DFT-PBEsol run on Pd3As2Se2 (C2/m) finished: unit cell volume = 510.9 Å³, number of formula units Z = 4